Bi1 Fe1 O4 (space group #65); r2SCAN+rVV10; unit-cell volume (12 atoms): 143.9 Å³; volume per atom: 11.99 Å³
Hf1 Pt1 Se4 (space group #10); rVV10; unit cell volume: 144.7 Å³; number of atoms in the cell: 6